Q: What does r2SCAN+U give for ScTiO3 (R-3)?
A: The net magnetic moment is 0.00 μB per formula unit.

Task: estimate the r2SCAN+U result for CoNiCuF6 (#15).
Answer: net magnetic moment 4.00 μB per formula unit

Task: estimate the r2SCAN result for ScAuO2 (#194).
Answer: net magnetic moment 0.00 μB per formula unit

Task: estimate the r2SCAN+rVV10 result for MgSO4 (Cmcm).
Answer: net magnetic moment 0.00 μB per formula unit

Q: What does HSE06 give for Sn2Ga2Ca3SiO12 (#142)?
A: The net magnetic moment is 0.00 μB per formula unit.

Task: estimate the HSE06 result for FeBaSbO6 (#149) (remark: another spin order may be lower).
Answer: net magnetic moment 3.00 μB per formula unit

Q: What does r2SCAN give for Pt4FeMnTi2 (#65) (remark: another spin order may be lower)?
A: The net magnetic moment is 6.72 μB per formula unit.

Task: estimate the PBE result for In6Fe6Ta (#191) (remark: another spin order may be lower).
Answer: net magnetic moment 13.25 μB per formula unit

Q: What does r2SCAN give for NbScGe (#62) (remark: the magnetic order is undecided)?
A: The net magnetic moment is 0.56 μB per formula unit.

Task: estimate the LAK result for FePtIrTi (#47) (remark: doubtful; another spin order may be lower).
Answer: net magnetic moment 2.72 μB per formula unit

Task: estimate the r2SCAN result for Mg2Ir (Pnma).
Answer: net magnetic moment 0.00 μB per formula unit

Q: What does PBE+D3(BJ) give for Fe2Sr3O5Br2 (#139) (remark: not the ground state)?
A: The net magnetic moment is 7.81 μB per formula unit.

Q: What does r2SCAN give for ZnY2As (#38)?
A: The net magnetic moment is 0.00 μB per formula unit.

Task: estimate the r2SCAN+rVV10 result for LiLaBiSb (P4/nmm).
Answer: net magnetic moment 0.00 μB per formula unit

Q: What does r2SCAN+U give for Sr2MnCrO6 (Fm-3m)?
A: The net magnetic moment is 1.0 μB per formula unit.

Q: What does optB88-vdW give for In3TiAl2Sb6 (Pmm2) (remark: another spin order may be lower)?
A: The net magnetic moment is 0.96 μB per formula unit.

Q: What does r2SCAN+rVV10 give for CsCeAuSe3 (Cmcm)?
A: The net magnetic moment is 0.00 μB per formula unit.

Q: What does PBEsol give for AlMn2Mo (#225)?
A: The net magnetic moment is 1.03 μB per formula unit.

Q: What does HSE06 give for TlCsF2 (#166)?
A: The net magnetic moment is 0.00 μB per formula unit.

Task: estimate the HSE06 result for 3R-ScAgO2.
Answer: net magnetic moment 0.00 μB per formula unit

Task: estimate the r2SCAN+U result for Cu31LaCa16O64 (#2).
Answer: net magnetic moment 0.00 μB per formula unit

Task: estimate the r2SCAN result for CrZrN2 (#123) (remark: another spin order may be lower).
Answer: net magnetic moment 3.09 μB per formula unit

Q: What does r2SCAN+rVV10 give for HgLi2Se2 (#12)?
A: The net magnetic moment is 0.00 μB per formula unit.

Task: estimate the r2SCAN result for BiGd17O27 (#143) (remark: the magnetic order is undecided).
Answer: net magnetic moment 7.00 μB per formula unit

Q: What does HSE06+D3 give for InAsSe3 (R3m)?
A: The net magnetic moment is 0.00 μB per formula unit.

Q: What does r2SCAN give for MoAl2O5 (#194)?
A: The net magnetic moment is 0.00 μB per formula unit.

Task: estimate the r2SCAN+rVV10 result for In2Te3 (#9).
Answer: net magnetic moment 0.00 μB per formula unit

Q: What does r2SCAN+rVV10 give for Sc4BiTe3 (#139)?
A: The net magnetic moment is 0.00 μB per formula unit.

Q: What does r2SCAN give for thortveitite (Sc2Si2O7) (#12)?
A: The net magnetic moment is 0.00 μB per formula unit.

Task: estimate the r2SCAN result for Y2RbCl7 (#65).
Answer: net magnetic moment 0.00 μB per formula unit

Q: What does LDA give for GeMoTe3 (R-3) (remark: doubtful: a missing or small moment may come from starting with too little spin, or none)?
A: The net magnetic moment is 0.00 μB per formula unit.

Q: What does r2SCAN give for InSc2B3 (#166)?
A: The net magnetic moment is 0.00 μB per formula unit.